Q: What does r2SCAN+U+rVV10 give for Mn5CrO12 in C2/m?
A: The in-plane hole effective mass m*h,∥ is 1.7 m₀, the mh* (DOS) is 5.7 m₀, the effective density of states for holes at T = 300 K is 3.4e+20 cm⁻³, the separation of the two highest valence bands in the VBM spin channel is 0.29 eV and the magnitude of the VBM offset between spin channels is 0.52 eV.

Q: What does r2SCAN+U+rVV10 give for C6H12CaMnO12 in C2/c?
A: The in-plane hole effective mass m*h,∥ is 17 m₀, the mh* (DOS) is 9.8 m₀, the effective density of states for holes at T = 300 K is 7.7e+20 cm⁻³, the separation of the two highest valence bands in the VBM spin channel is 0.00 eV and the magnitude of the VBM offset between spin channels is 1.69 eV.

Q: What does r2SCAN+rVV10 give for U(BH4)4 in Cmcm?
A: The in-plane hole effective mass m*h,∥ is 22 m₀, the mh* (DOS) is 16 m₀, the effective density of states for holes at T = 300 K is 1.6e+21 cm⁻³, the separation of the two highest valence bands in the VBM spin channel is 0.00 eV and the magnitude of the VBM offset between spin channels is 2.01 eV.

Q: What does r2SCAN+U+rVV10 give for CrI2Br in C2/m?
A: The in-plane hole effective mass m*h,∥ is 1.3 m₀, the mh* (DOS) is 1.1 m₀, the effective density of states for holes at T = 300 K is 2.7e+19 cm⁻³, the separation of the two highest valence bands in the VBM spin channel is 0.48 eV and the magnitude of the VBM offset between spin channels is 0.15 eV.

Task: estimate the r2SCAN+U+rVV10 result for MnZrF6 in C2/m.
Answer: in-plane hole effective mass m*h,∥ 1.5 m₀, mh* (DOS) 5.2 m₀, effective density of states for holes at T = 300 K 3e+20 cm⁻³, separation of the two highest valence bands in the VBM spin channel 0.30 eV and magnitude of the VBM offset between spin channels 2.85 eV

Q: What does r2SCAN+rVV10 give for K(O2)4 in P1?
A: The in-plane hole effective mass m*h,∥ is 2.3 m₀, the mh* (DOS) is 2.8 m₀, the effective density of states for holes at T = 300 K is 1.2e+20 cm⁻³, the separation of the two highest valence bands in the VBM spin channel is 2.63 eV and the magnitude of the VBM offset between spin channels is 1.10 eV.